Task: estimate the r²SCAN+rVV10 result for Cmcm AgCuS (010) with a F-43m ZnSe (100) overlayer.
Answer: separation work 1.15 J/m², minimum atom–atom distance between film and substrate 2.23 Å and dipole potential step across the interface -0.21 eV

Task: estimate the r2SCAN meta-GGA result for orthorhombic Au2AlSn2 [No. 36].
Answer: 5p-projected electron count per Sn site in the occupied bands 2.6 and DOS-weighted average of E − EF over occupied Sn 5p states -3.11 eV

Q: What does r2SCAN meta-GGA give for monoclinic La3Au4Zn2 [No. 12]?
A: The orbital-resolved DOS at EF for La 5d (eV⁻¹ per La atom) is 1.21, the orbital-resolved DOS at EF for La 4f (eV⁻¹ per La atom) is 0.15, the orbital-resolved DOS at EF for Au 5d (eV⁻¹ per Au atom) is 0.053 and the orbital-resolved DOS at EF for Zn 3d (eV⁻¹ per Zn atom) is 0.006.

Task: estimate the r²SCAN+rVV10 result for monoclinic La4GeTe2Se [No. 10].
Answer: C_abs/V of a small sphere in water (400–700 nm) 14 μm²/μm³ and C_abs/V of a small sphere in water (700–1350 nm) 14 μm²/μm³

Q: What does r²SCAN+U give for orthorhombic Fe17InO24 [No. 44]?
A: The first-neighbor distance r(Fe–O) is 1.87 Å and the first-neighbor distance r(In–O) is 2.05 Å.

Q: What does r²SCAN with HSE06's shift give for a-Se-As (27 at.% As, balance Se) (remark: a learned potential made the glass; this method failed a lab check: Tauc gap, between like materials)?
A: The calculated optical gap E_opt from Tauc extrapolation is 1.564 eV.

Task: estimate the DFT (PBEsol) result for rhombohedral Ge2Te3 [No. 166].
Answer: calculated density 6.70 g/cm3, E_hull (compound itself excluded from the hull) 34 meV atom⁻¹ and density of states at the Fermi level 0.54 per eV per atom

Q: What does r2SCAN meta-GGA give for monoclinic MoB2O6 [No. 5]?
A: The stiffness coefficient c44 is 21.5 GPa, the stiffness coefficient c55 is 54.8 GPa, the stiffness coefficient c66 is 43.5 GPa, the stiffness coefficient c15 is 10.6 GPa, the stiffness coefficient c25 is 3.2 GPa and the stiffness coefficient c35 is 5.4 GPa.

Q: What does r2SCAN meta-GGA give for orthorhombic Mo2CoAs3 [No. 62]?
A: The cell volume per atom is 15.5 Å³ per atom.

Task: estimate the HSE06 hybrid DFT result for tetragonal AgIn2AsS2 [No. 119].
Answer: calculated electronic band gap 0.80 eV

Q: What does r2SCAN meta-GGA give for tetragonal Sm3Cu2CmO8 [No. 99]?
A: The cell volume per atom is 13.1 Å³ per atom.

Task: estimate the DFT (PBEsol) result for a neutral Te-on-Ge antisite (next to 1 Se and 5 Te) in monoclinic Sn2Ge4SeTe5 [No. 6] (48-atom supercell, referenced to the pure elements).
Answer: formation energy E_f 1.06 eV